We ran r2SCAN+rVV10, harmonic, at constant volume on Zn$_3$BeTe$_4$ (#31) and found that its molar heat capacity at constant volume at 298 K (harmonic, r²SCAN) is 185.6 J/(mol K).
We ran PBEsol+DMFT on SrRu$_3$Ga$_2$ (#191) and found that its γ$_{el}$ is 36.210 mJ/(mol K²).
We ran DFT (r2SCAN) on Al$_{11}$O$_{15}$N (#1) and found that its lattice vibrational entropy at 50 K is 3 J/(mol K), its lattice vibrational entropy at 100 K is 30 J/(mol K), its lattice vibrational entropy at 200 K is 148 J/(mol K), its lattice vibrational entropy at 298 K is 292 J/(mol K), its lattice vibrational entropy at 600 K is 653 J/(mol K) and its lattice vibrational entropy at 1000 K is 969 J/(mol K).
When Rb$_4$MnBr$_6$ (#167) is calculated with r2SCAN+U+rVV10, the constant-volume heat capacity at 50 K is 169 J/(mol K), the constant-volume heat capacity at 100 K is 239 J/(mol K), the constant-volume heat capacity at 200 K is 264 J/(mol K), the constant-volume heat capacity at 298 K is 270 J/(mol K), the constant-volume heat capacity at 600 K is 273 J/(mol K) and the constant-volume heat capacity at 1000 K is 274 J/(mol K).
When CuNi$_2$TeO$_6$ (#1) is calculated with r2SCAN+U, the constant-volume heat capacity at 50 K is 21 J/(mol K), the constant-volume heat capacity at 100 K is 70 J/(mol K), the constant-volume heat capacity at 200 K is 148 J/(mol K), the constant-volume heat capacity at 298 K is 190 J/(mol K), the constant-volume heat capacity at 600 K is 231 J/(mol K) and the constant-volume heat capacity at 1000 K is 243 J/(mol K).
We ran a learned potential, harmonic, on a structure that the potential relaxed and DFT didn't on Sr$_7$CdGa$_{16}$Te$_{16}$Se$_{16}$ (#3) (element: Cd) and found that its ω$_{upper}$/ω$_{lower}$ of the lowest phonon gap (MLIP, 1 if none) is 1.04, its MLIP zero-point energy E$_{ZPE}$ is 24.7 meV atom⁻¹, its vibrational contribution to the entropy at T = 298 K (ML potential) is 2268 J/(mol K), its Cd phonon band center (MLIP) is 74 cm-1 and its one-dimensional root-mean-square displacement of cadmium at 298 K (MLIP) is 0.165 Å.
When U$_2$As (#11) is calculated with DFT (r2SCAN), the E$_{hull}$ is 135 meV atom⁻¹, the energy of cohesion is 5.27 eV atom⁻¹, the D(E$_F$) is 1.04 per eV per atom, the unrenormalised electronic heat capacity coefficient is 7.38 mJ/(mol K²), the mass density is 13.93 g cm⁻³ and the formation energy with SOC is -0.640 eV atom⁻¹.
We ran DFT (r2SCAN) on Mo3Ir5 (Amm2) and found that its E$_{hull}$ is 3 meV atom⁻¹, its energy of cohesion is 6.92 eV atom⁻¹, its D(E$_F$) is 0.62 per eV per atom, its unrenormalised electronic heat capacity coefficient is 11.60 mJ/(mol K²), its mass density is 17.82 g cm⁻³ and its formation energy with SOC is -0.353 eV atom⁻¹.
We ran DFT (r2SCAN) on TaRuZn (#63) and found that its E$_{hull}$ is 78 meV atom⁻¹, its energy of cohesion is 5.53 eV atom⁻¹, its D(E$_F$) is 0.36 per eV per atom, its unrenormalised electronic heat capacity coefficient is 2.52 mJ/(mol K²), its mass density is 12.44 g cm⁻³ and its formation energy with SOC is -0.289 eV atom⁻¹.
When V$_4$Cr$_5$ (#139) is calculated with PBEsol+DMFT, the γ$_{el}$ is 18.801 mJ/(mol K²).
We ran DFT (r2SCAN) on Sr$_4$Au$_2$N (#139) and found that its E$_{hull}$ is 72 meV atom⁻¹, its energy of cohesion is 3.38 eV atom⁻¹, its D(E$_F$) is 0.42 per eV per atom, its unrenormalised electronic heat capacity coefficient is 7.00 mJ/(mol K²), its mass density is 6.11 g cm⁻³ and its formation energy with SOC is -0.686 eV atom⁻¹.
We ran PBEsol+DMFT on VPt2 (Cmcm) and found that its γ$_{el}$ is 8.112 mJ/(mol K²).
When ordered Ba$_{0.5}$Ca$_{0.5}$Mo$_2$O$_4$ (#38) (+2.4% axial strain in the [001] direction) is calculated with PBEsol+DMFT, the γ$_{el}$ is 7.301 mJ/(mol K²).
When potassium sodalite (K$_4$Al$_3$Si$_3$O$_{12}$Cl) is calculated with DFT (r2SCAN), the constant-volume heat capacity at 50 K is 78 J/(mol K), the constant-volume heat capacity at 100 K is 191 J/(mol K), the constant-volume heat capacity at 200 K is 324 J/(mol K), the constant-volume heat capacity at 298 K is 402 J/(mol K), the constant-volume heat capacity at 600 K is 508 J/(mol K) and the constant-volume heat capacity at 1000 K is 547 J/(mol K).
When FeCu$_2$Al$_4$ (#166) is calculated with DFT (r2SCAN), the E$_{hull}$ is 0.0 meV atom⁻¹, the energy of cohesion is 4.09 eV atom⁻¹, the D(E$_F$) is 0.27 per eV per atom, the unrenormalised electronic heat capacity coefficient is 4.48 mJ/(mol K²) and the mass density is 4.99 g cm⁻³.
We ran DFT (r2SCAN) on Hf3FeRh2 (P4/mmm) and found that its E$_{hull}$ is 33 meV atom⁻¹, its energy of cohesion is 6.44 eV atom⁻¹, its D(E$_F$) is 0.64 per eV per atom, its unrenormalised electronic heat capacity coefficient is 9.06 mJ/(mol K²), its mass density is 13.16 g cm⁻³ and its formation energy with SOC is -0.672 eV atom⁻¹.